AgGeBO4 [I-4], holes | r2SCAN + spin-orbit coupling | Seebeck coefficient at 900 K and a carrier concentration of 1e+18 cm⁻³ 854 uV/K | Seebeck coefficient at 900 K and a carrier concentration of 1e+19 cm⁻³ 656 uV/K | Seebeck coefficient at 900 K and a carrier concentration of 1e+20 cm⁻³ 457 uV/K | Seebeck coefficient at 900 K and a carrier concentration of 1e+21 cm⁻³ 257 uV/K
Mg2CdZnSe4 [I-42m], holes | r2SCAN + spin-orbit coupling | Seebeck coefficient at 900 K and a carrier concentration of 1e+18 cm⁻³ 722 uV/K | Seebeck coefficient at 900 K and a carrier concentration of 1e+19 cm⁻³ 524 uV/K | Seebeck coefficient at 900 K and a carrier concentration of 1e+20 cm⁻³ 329 uV/K | Seebeck coefficient at 900 K and a carrier concentration of 1e+21 cm⁻³ 156 uV/K